Simulation summary

## ordered MoTe₁.₅Se₀.₅ (P3m1, trigonal)
r2SCAN + SOC results
remark: The undoped crystal's own electrons and holes change the coefficient by 10 μV/K or more up to 10¹⁸ per cm³ at 600 K and up to 10¹⁹ at 900 K, and the second set's often at heavier doping and lower temperature too. Those values, of which some even have their sign reversed, hang on the gap, and on giving electrons and holes the same relaxation time. r2SCAN usually makes a gap too narrow. HSE06 gives these bands a gap of 0.95 eV
undoped electrical conductivity over relaxation time at 300 K: 1e-05 ×10¹⁸ per Ω m s
undoped electrical conductivity over relaxation time at 600 K: 0.015 ×10¹⁸ per Ω m s
undoped electrical conductivity over relaxation time at 900 K: 0.22 ×10¹⁸ per Ω m s

## Ag2(ClO4)(SCN) (C2/c), interstitial Cu
the study of a defect (r2SCAN, against HSE06's band edges, with one trapped carrier's self-interaction removed) results
defect formation energy E_f (EF at midgap, most favorable chemical potentials): 1.78 eV
midgap interstitial formation energy E_form relative to the elemental phase: 1.01 eV

## GeLu₂O₅ (P2₁/c, monoclinic)
r²SCAN results
elastic modulus c11: 230 GPa
elastic modulus c12: 129 GPa
elastic modulus c13: 46.2 GPa
elastic modulus c22: 294 GPa
elastic modulus c23: 102 GPa
elastic modulus c33: 196 GPa

## C₈H₉F₈N₄NiSb (P4/nmm, tetragonal)
r2SCAN+rVV10 results
band gap pressure coefficient: -125 meV/GPa
theoretical band-gap deformation potential dE_g/d ln V: 5.37 eV
theoretical aV (lowest direct gap): 5.50 eV
d ln M/d ln V: -0.22
bulk modulus: 42.8 GPa

## Mn2Co3Ge (P-3m1)
r²SCAN results
N_3d(EF) of Mn in states/(eV·Mn atom): 0.51
N_3d(EF) of Co in states/(eV·Co atom): 0.46
N_4s(EF) of Ge in states/(eV·Ge atom): 0.021
N_4p(EF) of Ge in states/(eV·Ge atom): 0.12

## GeRh₆Sn₂Ti₃ (Immm, orthorhombic)
PET-OMAD-S (machine-learned potential) results
formation energy per atom: -0.77 eV/atom

## HfO₇Si₂Sn (C2, monoclinic), holes
r2SCAN + SOC results
absolute Seebeck coefficient S(T = 900 K) at doping level N = 1e+18 cm⁻³: 797 μV K⁻¹
absolute Seebeck coefficient S(T = 900 K) at doping level N = 1e+19 cm⁻³: 598 μV K⁻¹
absolute Seebeck coefficient S(T = 900 K) at doping level N = 1e+20 cm⁻³: 400 μV K⁻¹
absolute Seebeck coefficient S(T = 900 K) at doping level N = 1e+21 cm⁻³: 204 μV K⁻¹

## GdAlO3 perovskite (Pnma), neutral O vacancy, site 4c at 0.48 0.25 0.57, O-rich
r²SCAN results
defect formation energy (no ionic relaxation): 6.97 eV
Δμ_tot: 0.0 Bohr magnetons

## AlF₆Ru (R3̄, rhombohedral)
r²SCAN results
mean Bader atomic volume of aluminum: 3.0 Å³
mean Bader atomic volume of ruthenium: 12.0 Å³
mean Bader atomic volume of fluorine: 12.7 Å³

## SrCa (Pmma)
r²SCAN results
nearest-neighbour bond length d(Sr–Ca): 4.07 Å

## nickel monosilicide (NiSi) (C2/m, monoclinic)
HISS results
average DOS within approximately ±0.2 eV of the Fermi level: 0.194 states/eV per atom

## As₂Ba₂Mn₂O (C2/m, monoclinic), (001) facet, terminated by Ba over As, from the bulk band edges
r²SCAN results
valence band maximum below the vacuum level: 3.02 eV